Simulation summary

Compound  Symmetry  System  Functional  Remark  Result
monazite-type anhydrous calcium sulfate  -  valence-band holes  r²SCAN + spin-orbit coupling  The holes are so heavy that they may hop rather than move in bands, which the calculation assumes  Seebeck coefficient α for a doping density of 1e+18/cm³ at 600 K 808 uV/K; Seebeck coefficient α for a doping density of 1e+19/cm³ at 600 K 610 uV/K; Seebeck coefficient α for a doping density of 1e+20/cm³ at 600 K 412 uV/K; Seebeck coefficient α for a doping density of 1e+21/cm³ at 600 K 213 uV/K
vacancy-ordered double perovskite rubidium hexaiodoplatinate(IV)  -  electrons as charge carriers  r²SCAN + spin-orbit coupling  The undoped crystal's own electrons and holes change the coefficient by 10 μV/K or more up to 10¹⁹ per cm³ at 600 K and up to 10¹⁹ at 900 K, and the second set's often at heavier doping and lower temperature too. Those values hang on the gap, and on giving electrons and holes the same relaxation time. r2SCAN usually makes a gap too narrow. HSE06 gives these bands a gap of 0.91 eV  Seebeck coefficient α for a doping density of 1e+18/cm³ at 600 K -279 uV/K; Seebeck coefficient α for a doping density of 1e+19/cm³ at 600 K -334 uV/K; Seebeck coefficient α for a doping density of 1e+20/cm³ at 600 K -167 uV/K; Seebeck coefficient α for a doping density of 1e+21/cm³ at 600 K -44 uV/K
zinc-blende beryllium monosulfide  #216  electrons as charge carriers  HSE06 + spin-orbit coupling  -  Seebeck coefficient α for a doping density of 1e+18/cm³ at 600 K -558 uV/K; Seebeck coefficient α for a doping density of 1e+19/cm³ at 600 K -361 uV/K; Seebeck coefficient α for a doping density of 1e+20/cm³ at 600 K -175 uV/K; Seebeck coefficient α for a doping density of 1e+21/cm³ at 600 K -52 uV/K
RbY₂CuS₄ (rubidium yttrium copper sulfide)  #63  valence-band holes  r²SCAN + spin-orbit coupling  The undoped crystal's own electrons and holes change the coefficient by 10 μV/K or more up to 10¹⁸ per cm³ at 900 K, and the second set's often at heavier doping and lower temperature too. Those values hang on the gap, and on giving electrons and holes the same relaxation time. r2SCAN usually makes a gap too narrow  Seebeck coefficient α for a doping density of 1e+18/cm³ at 600 K 690 uV/K; Seebeck coefficient α for a doping density of 1e+19/cm³ at 600 K 493 uV/K; Seebeck coefficient α for a doping density of 1e+20/cm³ at 600 K 302 uV/K; Seebeck coefficient α for a doping density of 1e+21/cm³ at 600 K 151 uV/K
leiteite (zinc metaarsenite)  -  valence-band holes  HSE06 + spin-orbit coupling  -  Seebeck coefficient α for a doping density of 1e+18/cm³ at 600 K 775 uV/K; Seebeck coefficient α for a doping density of 1e+19/cm³ at 600 K 577 uV/K; Seebeck coefficient α for a doping density of 1e+20/cm³ at 600 K 379 uV/K; Seebeck coefficient α for a doping density of 1e+21/cm³ at 600 K 186 uV/K
CaB₂S₃O₁₃  #11  electrons as charge carriers  HSE06 + spin-orbit coupling  -  Seebeck coefficient α for a doping density of 1e+18/cm³ at 600 K -522 uV/K; Seebeck coefficient α for a doping density of 1e+19/cm³ at 600 K -326 uV/K; Seebeck coefficient α for a doping density of 1e+20/cm³ at 600 K -150 uV/K; Seebeck coefficient α for a doping density of 1e+21/cm³ at 600 K -15 uV/K
digallium pentatelluride  #9  electrons as charge carriers  HSE06 + spin-orbit coupling  -  Seebeck coefficient α for a doping density of 1e+18/cm³ at 600 K -612 uV/K; Seebeck coefficient α for a doping density of 1e+19/cm³ at 600 K -414 uV/K; Seebeck coefficient α for a doping density of 1e+20/cm³ at 600 K -216 uV/K; Seebeck coefficient α for a doping density of 1e+21/cm³ at 600 K -39 uV/K
La₂AgGaS₅ (lanthanum silver gallium sulfide)  #36  valence-band holes  HSE06 + spin-orbit coupling  -  Seebeck coefficient α for a doping density of 1e+18/cm³ at 600 K 766 uV/K; Seebeck coefficient α for a doping density of 1e+19/cm³ at 600 K 568 uV/K; Seebeck coefficient α for a doping density of 1e+20/cm³ at 600 K 370 uV/K; Seebeck coefficient α for a doping density of 1e+21/cm³ at 600 K 180 uV/K
NiHg4  Im-3m  electrons  r²SCAN + spin-orbit coupling  The undoped crystal's own electrons and holes change the coefficient by 10 μV/K or more up to 10²¹ per cm³ at 300 K, up to 10²¹ at 600 K and up to 10²¹ at 900 K, and the second set's often at heavier doping and lower temperature too. Those values, of which some even have their sign reversed, hang on the overlap, and on giving electrons and holes the same relaxation time  Seebeck coefficient α for a doping density of 1e+18/cm³ at 600 K 4 uV/K; Seebeck coefficient α for a doping density of 1e+19/cm³ at 600 K 4 uV/K; Seebeck coefficient α for a doping density of 1e+20/cm³ at 600 K 4 uV/K; Seebeck coefficient α for a doping density of 1e+21/cm³ at 600 K 7 uV/K
Ti₃Ni₄Sb₄ (titanium nickel antimonide)  #121  valence-band holes  r²SCAN + spin-orbit coupling  The undoped crystal's own electrons and holes change the coefficient by 10 μV/K or more up to 10¹⁸ per cm³ at 600 K and up to 10²⁰ at 900 K, and the second set's often at heavier doping and lower temperature too. Those values, of which some even have their sign reversed, hang on the gap, and on giving electrons and holes the same relaxation time. HSE06 gives these bands a gap of 0.81 eV  Seebeck coefficient α for a doping density of 1e+18/cm³ at 600 K 559 uV/K; Seebeck coefficient α for a doping density of 1e+19/cm³ at 600 K 542 uV/K; Seebeck coefficient α for a doping density of 1e+20/cm³ at 600 K 350 uV/K; Seebeck coefficient α for a doping density of 1e+21/cm³ at 600 K 176 uV/K
orthorhombic stannous sulfide  #62  valence-band holes  HSE06 + spin-orbit coupling  -  Seebeck coefficient α for a doping density of 1e+18/cm³ at 600 K 498 uV/K; Seebeck coefficient α for a doping density of 1e+19/cm³ at 600 K 305 uV/K; Seebeck coefficient α for a doping density of 1e+20/cm³ at 600 K 139 uV/K; Seebeck coefficient α for a doping density of 1e+21/cm³ at 600 K 36 uV/K
BT2  #12  electrons as charge carriers  HSE06 + spin-orbit coupling  -  Seebeck coefficient α for a doping density of 1e+18/cm³ at 600 K -586 uV/K; Seebeck coefficient α for a doping density of 1e+19/cm³ at 600 K -389 uV/K; Seebeck coefficient α for a doping density of 1e+20/cm³ at 600 K -201 uV/K; Seebeck coefficient α for a doping density of 1e+21/cm³ at 600 K -63 uV/K
bridgmanite (magnesium metasilicate)  #62  electrons as charge carriers  r²SCAN + spin-orbit coupling  -  Seebeck coefficient α for a doping density of 1e+18/cm³ at 600 K -480 uV/K; Seebeck coefficient α for a doping density of 1e+19/cm³ at 600 K -285 uV/K; Seebeck coefficient α for a doping density of 1e+20/cm³ at 600 K -115 uV/K
chalcopyrite NaPN₂  -  valence-band holes  r²SCAN + spin-orbit coupling  -  Seebeck coefficient α for a doping density of 1e+18/cm³ at 600 K 852 uV/K; Seebeck coefficient α for a doping density of 1e+19/cm³ at 600 K 654 uV/K; Seebeck coefficient α for a doping density of 1e+20/cm³ at 600 K 456 uV/K; Seebeck coefficient α for a doping density of 1e+21/cm³ at 600 K 260 uV/K
Ba2Pt3O8  C2/m  electrons  HSE06 + spin-orbit coupling  -  Seebeck coefficient α for a doping density of 1e+18/cm³ at 600 K -747 uV/K; Seebeck coefficient α for a doping density of 1e+19/cm³ at 600 K -549 uV/K; Seebeck coefficient α for a doping density of 1e+20/cm³ at 600 K -351 uV/K; Seebeck coefficient α for a doping density of 1e+21/cm³ at 600 K -153 uV/K
Sr₂WN₃ (strontium tungsten nitride)  #2  electrons as charge carriers  r²SCAN + spin-orbit coupling  The undoped crystal's own electrons and holes change the coefficient by 10 μV/K or more up to 10¹⁸ per cm³ at 900 K, and the second set's often at heavier doping and lower temperature too. Those values hang on the gap, and on giving electrons and holes the same relaxation time. r2SCAN usually makes a gap too narrow. HSE06 gives these bands a gap of 1.71 eV  Seebeck coefficient α for a doping density of 1e+18/cm³ at 600 K -612 uV/K; Seebeck coefficient α for a doping density of 1e+19/cm³ at 600 K -414 uV/K; Seebeck coefficient α for a doping density of 1e+20/cm³ at 600 K -223 uV/K; Seebeck coefficient α for a doping density of 1e+21/cm³ at 600 K -71 uV/K
In2Se2S  C2/m  electrons  HSE06 + spin-orbit coupling  -  Seebeck coefficient α for a doping density of 1e+18/cm³ at 600 K -369 uV/K; Seebeck coefficient α for a doping density of 1e+19/cm³ at 600 K -191 uV/K; Seebeck coefficient α for a doping density of 1e+20/cm³ at 600 K -114 uV/K
MgZnSe₂ (magnesium zinc selenide)  #8  valence-band holes  r²SCAN + spin-orbit coupling  -  Seebeck coefficient α for a doping density of 1e+18/cm³ at 600 K 651 uV/K; Seebeck coefficient α for a doping density of 1e+19/cm³ at 600 K 454 uV/K; Seebeck coefficient α for a doping density of 1e+20/cm³ at 600 K 262 uV/K; Seebeck coefficient α for a doping density of 1e+21/cm³ at 600 K 106 uV/K
Y₂SrSi₃O₁₀  #2  electrons as charge carriers  r²SCAN + spin-orbit coupling  -  Seebeck coefficient α for a doping density of 1e+18/cm³ at 600 K -495 uV/K; Seebeck coefficient α for a doping density of 1e+19/cm³ at 600 K -299 uV/K; Seebeck coefficient α for a doping density of 1e+20/cm³ at 600 K -123 uV/K
TiGeTe₄  #36  valence-band holes  HSE06 + spin-orbit coupling  -  Seebeck coefficient α for a doping density of 1e+18/cm³ at 600 K 498 uV/K; Seebeck coefficient α for a doping density of 1e+19/cm³ at 600 K 342 uV/K; Seebeck coefficient α for a doping density of 1e+20/cm³ at 600 K 183 uV/K; Seebeck coefficient α for a doping density of 1e+21/cm³ at 600 K 65 uV/K
Ge3(PO4)F3  P1  electrons  HSE06 + spin-orbit coupling  -  Seebeck coefficient α for a doping density of 1e+18/cm³ at 600 K -714 uV/K; Seebeck coefficient α for a doping density of 1e+19/cm³ at 600 K -516 uV/K; Seebeck coefficient α for a doping density of 1e+20/cm³ at 600 K -321 uV/K; Seebeck coefficient α for a doping density of 1e+21/cm³ at 600 K -144 uV/K
SrGeV₂O₈  #15  electrons as charge carriers  r²SCAN + spin-orbit coupling  -  Seebeck coefficient α for a doping density of 1e+18/cm³ at 600 K -786 uV/K; Seebeck coefficient α for a doping density of 1e+19/cm³ at 600 K -588 uV/K; Seebeck coefficient α for a doping density of 1e+20/cm³ at 600 K -389 uV/K; Seebeck coefficient α for a doping density of 1e+21/cm³ at 600 K -189 uV/K
Cu₂BaGeS₄  #152  valence-band holes  r²SCAN + spin-orbit coupling  -  Seebeck coefficient α for a doping density of 1e+18/cm³ at 600 K 637 uV/K; Seebeck coefficient α for a doping density of 1e+19/cm³ at 600 K 439 uV/K; Seebeck coefficient α for a doping density of 1e+20/cm³ at 600 K 249 uV/K; Seebeck coefficient α for a doping density of 1e+21/cm³ at 600 K 104 uV/K
K₂MgN₄H₈  #14  valence-band holes  r²SCAN + spin-orbit coupling  The holes are so heavy that they may hop rather than move in bands, which the calculation assumes  Seebeck coefficient α for a doping density of 1e+18/cm³ at 600 K 804 uV/K; Seebeck coefficient α for a doping density of 1e+19/cm³ at 600 K 605 uV/K; Seebeck coefficient α for a doping density of 1e+20/cm³ at 600 K 406 uV/K; Seebeck coefficient α for a doping density of 1e+21/cm³ at 600 K 203 uV/K
Hg2Cr2O8·H2O  C2/c  holes  HSE06 + spin-orbit coupling  -  Seebeck coefficient α for a doping density of 1e+18/cm³ at 600 K 768 uV/K; Seebeck coefficient α for a doping density of 1e+19/cm³ at 600 K 570 uV/K; Seebeck coefficient α for a doping density of 1e+20/cm³ at 600 K 372 uV/K; Seebeck coefficient α for a doping density of 1e+21/cm³ at 600 K 174 uV/K
SrPdF6  R-3  holes  r²SCAN + spin-orbit coupling  The holes are so heavy that they may hop rather than move in bands, which the calculation assumes  Seebeck coefficient α for a doping density of 1e+18/cm³ at 600 K 856 uV/K; Seebeck coefficient α for a doping density of 1e+19/cm³ at 600 K 658 uV/K; Seebeck coefficient α for a doping density of 1e+20/cm³ at 600 K 459 uV/K; Seebeck coefficient α for a doping density of 1e+21/cm³ at 600 K 260 uV/K
Ba₆SnNb₄O₁₈ (barium tin niobium oxide)  #166  valence-band holes  HSE06 + spin-orbit coupling  -  Seebeck coefficient α for a doping density of 1e+18/cm³ at 600 K 796 uV/K; Seebeck coefficient α for a doping density of 1e+19/cm³ at 600 K 597 uV/K; Seebeck coefficient α for a doping density of 1e+20/cm³ at 600 K 399 uV/K; Seebeck coefficient α for a doping density of 1e+21/cm³ at 600 K 202 uV/K
stannite HgCu₂GeS₄  #121  valence-band holes  r²SCAN + spin-orbit coupling  The undoped crystal's own electrons and holes change the coefficient by 10 μV/K or more up to 10¹⁹ per cm³ at 600 K and up to 10²⁰ at 900 K, and the second set's often at heavier doping and lower temperature too. Those values, of which some even have their sign reversed, hang on the gap, and on giving electrons and holes the same relaxation time. r2SCAN usually makes a gap too narrow. HSE06 gives these bands a gap of 1.09 eV  Seebeck coefficient α for a doping density of 1e+18/cm³ at 600 K -90 uV/K; Seebeck coefficient α for a doping density of 1e+19/cm³ at 600 K 408 uV/K; Seebeck coefficient α for a doping density of 1e+20/cm³ at 600 K 302 uV/K; Seebeck coefficient α for a doping density of 1e+21/cm³ at 600 K 134 uV/K
Sn₂WO₅ (tin tungsten oxide)  #14  valence-band holes  r²SCAN + spin-orbit coupling  -  Seebeck coefficient α for a doping density of 1e+18/cm³ at 600 K 746 uV/K; Seebeck coefficient α for a doping density of 1e+19/cm³ at 600 K 547 uV/K; Seebeck coefficient α for a doping density of 1e+20/cm³ at 600 K 349 uV/K; Seebeck coefficient α for a doping density of 1e+21/cm³ at 600 K 154 uV/K
Ag₂Ba₂TeSF₂  #99  valence-band holes  HSE06 + spin-orbit coupling  -  Seebeck coefficient α for a doping density of 1e+18/cm³ at 600 K 582 uV/K; Seebeck coefficient α for a doping density of 1e+19/cm³ at 600 K 385 uV/K; Seebeck coefficient α for a doping density of 1e+20/cm³ at 600 K 195 uV/K; Seebeck coefficient α for a doping density of 1e+21/cm³ at 600 K 87 uV/K
BaIn₂O₄ (barium indium oxide)  #62  valence-band holes  r²SCAN + spin-orbit coupling  -  Seebeck coefficient α for a doping density of 1e+18/cm³ at 600 K 837 uV/K; Seebeck coefficient α for a doping density of 1e+19/cm³ at 600 K 638 uV/K; Seebeck coefficient α for a doping density of 1e+20/cm³ at 600 K 440 uV/K; Seebeck coefficient α for a doping density of 1e+21/cm³ at 600 K 242 uV/K
CoSc7Br12  R-3  electrons  r²SCAN + spin-orbit coupling  The undoped crystal's own electrons and holes change the coefficient by 10 μV/K or more up to 10²⁰ per cm³ at 300 K, up to 10²¹ at 600 K and up to 10²¹ at 900 K, and the second set's often at heavier doping and lower temperature too. Those values, of which some even have their sign reversed, hang on the gap, and on giving electrons and holes the same relaxation time. r2SCAN usually makes a gap too narrow. HSE06 gives these bands a gap of 0.64 eV; The electrons are so heavy that they may hop rather than move in bands, which the calculation assumes  Seebeck coefficient α for a doping density of 1e+18/cm³ at 600 K 157 uV/K; Seebeck coefficient α for a doping density of 1e+19/cm³ at 600 K 154 uV/K; Seebeck coefficient α for a doping density of 1e+20/cm³ at 600 K 121 uV/K; Seebeck coefficient α for a doping density of 1e+21/cm³ at 600 K -74 uV/K